Computed values

crystal; space group; case; measured; functional; remark; result
magnesium boron nitride; P4/mmm, no. 123; -; -; r2SCAN; -; "strongest infrared line 284 cm-1; strongest infrared line's intensity 1542 km/mol; total infrared intensity 5809 km/mol; highest polar longitudinal frequency 1835 cm-1"
InLu3O4F4; P1, no. 1; -; -; PBEsol; -; "mean electronic relative permittivity 3.488; long-wavelength refractive index (mean over directions) 1.868"
Cu3Ta2Ge; P63/mmc, no. 194; -; -; r2SCAN; -; "permittivity at 633 nm (ε1) -3.4; permittivity at 633 nm (ε2) 18"
MnNbB3; Cmcm, no. 63; -; -; r2SCAN + SOC; -; "orbital moments (spins along c, Nb) -0.004 μB; orbital moments (spins along a, Nb) -0.004 μB"
SnRh2Y; I4/mmm, no. 139; -; -; r2SCAN; -; "field gradient Vzz (Y) -0.55 ×10²¹ V/m²; field gradient's asymmetry (Y) 0.00; field gradient Vzz (Rh) -0.45 ×10²¹ V/m²; field gradient's asymmetry (Rh) 0.00; field gradient Vzz (Sn) -0.79 ×10²¹ V/m²; field gradient's asymmetry (Sn) 0.00"
MgBa3GeN4; Pnna, no. 52; -; -; r2SCAN shifted to the HSE06 gap; -; "refractive index at 589 nm (along a) 2.54; refractive index at 589 nm (along b) 2.58; refractive index at 589 nm (along c) 2.58"
W4S9; R3m, no. 160; -; -; r2SCAN+D4; -; "shear modulus 22 GPa; Young's modulus 55 GPa"
PuFrF6; R-3, no. 148; -; -; r2SCAN; -; "calculated least direct gap 1.64 eV; calculated band gap with spin-orbit coupling 1.55 eV"
dicalcium nitride; R-3m, no. 166; -; -; r2SCAN; -; "resistivity at 300 K (a) 6.7 μΩ cm; resistivity at 300 K (c) 140 μΩ cm"
YCsGeSe3; P21/m, no. 11; -; -; r2SCAN+rVV10; -; mean electron effective mass 0.44 electron masses
GaAgBaGe2; I-4m2, no. 119; -; -; PBEsol; -; lowest optical phonon at the zone centre (negative if imaginary) -27.65 cm⁻¹
Cu2La2As3O; P21/m, no. 11; -; -; r2SCAN; -; "mean Bader charge (La) 1.79 e; mean Bader charge (Cu) 0.15 e; mean Bader charge (As) -0.85 e; mean Bader charge (O) -1.34 e"
antiperovskite SnCa3O; -; -; -; r2SCAN; -; calculated band gap 0.14 eV
RhV7; Im-3m, no. 229; -; -; r2SCAN+DMFT at 600 K with a fixed double counting; with mostly assumed scattering; paramagnet's electronic thermal conductivity at 600 K by DMFT 60.0 W/(m K)
AlCu2Ti; P4mm, no. 99; -; -; LDA; doubtful: it includes the strain energy of another functional's geometry; formation energy -0.20 eV per atom
RhRbTe2; R-3m, no. 166; elements: metals; -; r2SCAN; -; energy of the cheapest swap of two unlike atoms 2.19 eV
amorphous Si82B18 oxynitride with 82% N; -; -; -; r2SCAN+rVV10; a learned potential made the glass; "electronic dielectric constant 3.76; static dielectric constant 7.64"
CuZn15; P-6m2; Sn substituting for Zn (site 1 of 5), 1 in 45; -; BEEF-vdW; -; density of states within about 0.4 eV of the Fermi level 0.223 states/eV per atom
Fr2Ag3I2Br3; C2/m; -; -; HSE06; -; lowest optical phonon at the zone centre (negative if imaginary) -39.52 cm⁻¹
EuAuIn; Pnma; -; -; r2SCAN; -; "nearest neighbours (Au–In) 2.83 Å; nearest neighbours (Eu–Au) 3.17 Å"
Gd7RuI12; R-3; -; -; r2SCAN+rVV10; -; "electron density of states mass 13 m_e; effective density of conduction states at 300 K 1.1e+21 per cm³; distance to the next conduction band of its spin 0.00 eV; hole mass 10 m_e; hole density of states mass 5.5 m_e; effective density of valence states at 300 K 3.2e+20 per cm³"
PdTa2S6; C2/m, no. 12; -; -; r2SCAN; -; density of states within about 0.4 eV of the Fermi level 0.097 states/eV per atom
MnLi2N2; Ibam, no. 72; -; -; r2SCAN; -; net magnetic moment 0.00 μB per atom
aluminum arsenide; -; (110) biaxial strain, ε∥ = +1.5%, ε⊥ = 0; unstrained AlAs (F-43m): band gap 2.15 eV (300 K); evGW0@r2SCAN; -; calculated band gap 2.21 eV
CaRh4As2; P42/mnm; -; -; r2SCAN; -; bulk modulus 171 GPa
lithium metasilicate; Cmc21, no. 36; -; density 2.52 g/cm³; r2SCAN+rVV10; -; "density 2.58 g/cm³; energy above competing phases -45 meV/atom; cohesive energy 5.53 eV/atom"
Bi2Rh2Sr; P21/m, no. 11; (010) facet, thickness t = 9.5 Å; -; PBEsol; -; work function 3.87 eV
Fe3MnZr2; P63/mmc, no. 194; (20-23) facet; -; r2SCAN; -; surface energy 2.35 J/m²
InSr4P; P4/mmm, no. 123; -; -; r2SCAN; -; "unscreened plasma energy of free electrons 1.65 eV; least unscreened plasma energy over polarisations 1.51 eV; lowest plasmon 5.84 eV; sunlight absorbed by an opaque piece 68 %; daylight through a 10 nm film 50 %; width of hyperbolic range 0.00 eV"
Y2Mn2O5; Pbam; -; -; r2SCAN+U; -; "largest atomic moment 4.25 μB; magnetisation 0.00 T; lead of parallel spins over the best other order -24 meV per magnetic atom"
PbSr3Cl8; I4/mmm, no. 139; -; -; r2SCAN+rVV10; -; "electron mass (in the ab plane) 0.76 m_e; electron mass (along c) 8.6 m_e"
GaGdRb2Si4O12; C2/c, no. 15; -; -; r2SCAN; -; "energy above hull 0.0 meV/atom; cohesive energy 6.00 eV/atom; density 3.78 g/cm³"